{"compound": "Rb2CdSnTe4", "space_group": "I-42m", "method": "a model fitted to full electron-phonon transport (PBEsol, on bands fitted to HSE06's, with spin-orbit coupling)", "best power factor with electrons, as a mean over directions, by a model fitted to full matrix elements [μW/(cm K²)]": 4.4}